DFT results

formula; symmetry; method; result
SrCaSn3O8; Cm; r²SCAN; "lowest zone-centre optic mode frequency (negative when imaginary) 115.0 cm⁻¹; average ε∞ 3.434; directionally averaged long-wavelength refractive index 1.853"
ordered Cs₁.₅Rb₀.₅AuP; No. 6; r²SCAN+rVV10; "G-modulus 8.2 GPa; E 21.8 GPa; transverse contraction ratio 0.34; ρ_calc 5.92 g/cc; incompressibility K 21.6 GPa; universal anisotropy 2.7"
Ba₂IrPdIn₄; No. 38; r²SCAN; cell volume per atom 26.7 A^3/atom
Cs₃Br₃F; No. 12; r²SCAN+rVV10; "convex hull distance ΔE_hull 101 meV atom⁻¹; cohesion energy 3.03 eV atom⁻¹; ρ_calc 3.95 g/cc"